Simulation summary

formula, space group, functional, "ratio of upper to lower edge of the lowest phonon band gap (r2SCAN+U, 1 if no gap)", zero-point energy (r2SCAN+U) [meV atom⁻¹], r2SCAN+U vibrational entropy S_vib at 298 K [J/(mol K)], "CV at 298 K (harmonic, r²SCAN+U) [J/(mol K)]"
Li2CuCoO4, P2/m, "harmonic phonons (r2SCAN+U, with PBEsol+U's Born charges)", 1, 73.6, 114.4, 146.4